DFT results

When ordered Sc0.25Al0.75N [Cm] is calculated with HSE06, the theoretical energy band gap is 5.06 eV.

We ran HSE06 on Ga8Ti7RuO28 [P1] and found that its theoretical band gap with SOC is 2.87 eV, its density ρ is 4.32 g cm⁻³ and its ΔE vs. competing phases is 114 meV/atom.

When an interstitial hydrogen atom (H(i)) in SiSeS [C2/m] is calculated with DD-RSH-CAM, the trap level E_t − E_v (+1/−1) is 2.39 eV and the trap depth E_c − E_t (+1/−1) is 1.60 eV.

We ran PBEsol+DMFT on a selenium atom occupying a sulfur lattice site (SeS) (5-fold site) in MnSbS2Cl [Pnma] (sublattice concentration 1/16) (remark: not the ground state) and found that its maximum long-time d-shell magnetic moment in the paramagnetic phase is 4.825 μB and its largest instantaneous d-shell moment m_inst is 4.843 μB.